{"compound": "Sr2CoScPO3", "space_group": "P4/nmm", "method": "DFT (r2SCAN)", "remark": "metallic, and in good metals electrons carry most of the heat", "bulk/shear modulus ratio": 1.79, "longitudinal speed of sound [km/s]": 6.17, "S-wave velocity V_S [km/s]": 3.49, "mean acoustic wave velocity [km/s]": 3.88, "Debye temperature (Θ_D) [K]": 465, "amorphous limit of the lattice thermal conductivity [W m⁻¹ K⁻¹]": 1.2}